First-principles data

r2SCAN+rVV10 predicts that Y2Co2Se5 (Imm2) has a ρ_calc of 5.27 g/cm^3, an energy relative to competing phases of 64 meV per atom and a cohesive energy Ec of 4.86 eV atom⁻¹. r2SCAN predicts that Al3Ta5 (#140) has a ρ_calc of 12.07 g/cm^3, an avg. NN distance rNN of 2.687 Å, a unit-cell edge length a of 10.32 Å, a c of 5.098 Å and a mean bond length between the Al site and its 10 nearest neighbours of 2.781 Å. r2SCAN+rVV10 gives Ta6P (#63) (treated as non-magnetic) a ρ_calc of 15.51 g/cm^3, a cohesive energy Ec of 8.05 eV atom⁻¹ and a density of states at the Fermi level of 0.481 per eV per atom. r2SCAN predicts that Hg3Pd2Rh3Mn4 (#47) has a ρ_calc of 11.25 g/cm^3, an energy relative to competing phases of 27 meV per atom, a cohesive energy Ec of 3.56 eV atom⁻¹ and a density of states at the Fermi level of 0.43 per eV per atom.